Calculated properties

At the r²SCAN level, ScWN3 [Pmc2_1, no. 26] shows a unit-cell volume of 119.8 Å³, a number of atoms in the cell of 10 and a volume per atom of 11.98 Å³.
According to r²SCAN+rVV10, TlCr5Te8 [C2/m, no. 12] has a volume of the unit cell of 741.4 Å³, a number of atoms in the cell of 28 and a volume per atom of 26.48 Å³.
At the r²SCAN level, Ir3Al5 [P2/m, no. 10] shows a conventional cell volume (Z = 1) of 127.0 Å³.
According to GGA-PBEsol, Rb4SSe [R-3m, no. 166] has a unit-cell volume (hexagonal axes) of 716.6 Å³ and a number of formula units Z of 3.
According to GGA-PBEsol, CaIr2BeSi [I4mm, no. 107] has a unit cell volume (Z = 2) of 157.0 Å³.
According to HSE06+D3, BaCd2As2 [I4/mmm, no. 139] has a unit cell volume of 248.6 Å³ and a number of atoms in the cell of 10.
According to GGA-PBEsol, defect chalcopyrite cadmium indium telluride has a volume of the conventional unit cell of 483.3 Å³ and a number of formula units Z of 2.
According to GGA-PBEsol, Co3Pt [Pmmn] has a unit cell volume (Z = 2) of 93.23 Å³ and a volume per atom of 11.65 Å³.